## NH4LiBeF4 in Pna21
DFT-r2SCAN results
high-frequency relative permittivity: 1.86
ionic part of the relative permittivity: 3.79
refraction index: 1.36
n_max − n_min: 0.007
reflectance in the transparent region below the gap: 0.024
electronic polarizability: 5.29 Å³ per formula unit

## CdSr2O2Cl2 in C2/m
HSEsol results
high-frequency relative permittivity: 3.23
lowest optical phonon frequency at Γ: 63 cm-1
wavenumber of the highest vibrational mode at the Brillouin zone center with TO–LO splitting: 656 cm-1

## half-Heusler PtTiGe
DFT-r2SCAN results
high-frequency relative permittivity: 17.4
ionic part of the relative permittivity: 5.01
refraction index: 4.18
n_max − n_min: 0.000
reflectance in the transparent region below the gap: 0.377
electronic polarizability: 10.6 Å³ per formula unit

## CuCaSeF in P4/nmm
DFT-HSE06 results
high-frequency relative permittivity: 5.19
refraction index: 2.28
n_max − n_min: 0.320
reflectance in the transparent region below the gap: 0.152
electronic polarizability: 9.09 Å³ per formula unit

## ZnCaSrP2 in Cmc21
DFT-r2SCAN results
high-frequency relative permittivity: 8.16
ionic part of the relative permittivity: 7.68
refraction index: 2.86
n_max − n_min: 0.144
reflectance in the transparent region below the gap: 0.232
electronic polarizability: 20.6 Å³ per formula unit

## SCBO (SrCu2(BO3)2) in I-42m
DFT-HSE06 results
high-frequency relative permittivity: 3.02
refraction index: 1.74
n_max − n_min: 0.238
reflectance in the transparent region below the gap: 0.073
electronic polarizability: 13.0 Å³ per formula unit

## YSeO4F in C2/m
DFT-HSE06 results
high-frequency relative permittivity: 2.70
refraction index: 1.64
n_max − n_min: 0.049
reflectance in the transparent region below the gap: 0.059
electronic polarizability: 8.89 Å³ per formula unit

## Pr2Br5 in P21/m
r2SCAN+rVV10 and PBEsol results
high-frequency relative permittivity: 6.75
ionic part of the relative permittivity: 3.43
refraction index: 2.60
n_max − n_min: 0.560
reflectance in the transparent region below the gap: 0.197
electronic polarizability: 34.2 Å³ per formula unit

## MnSbO4 in Cmmm
DFT-HSE06 results
high-frequency relative permittivity: 4.38
refraction index: 2.09
n_max − n_min: 0.362
reflectance in the transparent region below the gap: 0.125
electronic polarizability: 8.64 Å³ per formula unit

## pyrite-type SiN2
DFT-HSE06 results
high-frequency relative permittivity: 5.13
refraction index: 2.26
n_max − n_min: 0.000
reflectance in the transparent region below the gap: 0.150
electronic polarizability: 3.03 Å³ per formula unit

## Ba8Mn8O21 in Pm
HSE06, on the structure from r2SCAN+U results
high-frequency relative permittivity: 4.80

## SnHfO4 in P2/c
DFT-r2SCAN results
high-frequency relative permittivity: 4.23
lowest optical phonon frequency at Γ: 117 cm-1
wavenumber of the highest vibrational mode at the Brillouin zone center with TO–LO splitting: 761 cm-1
mean polar phonon frequency: 259 cm-1
lowest principal value of static ε_r: 14.8

## strontium zinc oxide (SrZnO2) in Pnma
DFT-r2SCAN results
high-frequency relative permittivity: 3.88
ionic part of the relative permittivity: 9.27
refraction index: 1.97
n_max − n_min: 0.049
reflectance in the transparent region below the gap: 0.107
electronic polarizability: 6.43 Å³ per formula unit

## In2GeS in I-42d
r2SCAN and r2SCAN+rVV10 results
high-frequency relative permittivity: 11.9
ionic part of the relative permittivity: 4.87
refraction index: 3.45
n_max − n_min: 0.241
reflectance in the transparent region below the gap: 0.304
electronic polarizability: 20.5 Å³ per formula unit

## PdAgF6 in P-1
DFT-HSE06 results
high-frequency relative permittivity: 3.60
refraction index: 1.90
n_max − n_min: 0.148
reflectance in the transparent region below the gap: 0.096
electronic polarizability: 11.8 Å³ per formula unit

## Sr-åkermanite (Sr2MgSi2O7) in P-421m
DFT-r2SCAN results
high-frequency relative permittivity: 2.71
lowest optical phonon frequency at Γ: 80 cm-1
wavenumber of the highest vibrational mode at the Brillouin zone center with TO–LO splitting: 1075 cm-1
mean polar phonon frequency: 174 cm-1